Calculated properties

GFN1-xTB (tight binding) gives Ga2AlAs3 (Cmc2_1) (Cmc21 ordering, 56% unlike pairs) an energy relative to the Cmc21 order with 33% unlike pairs of -8.834 meV/atom.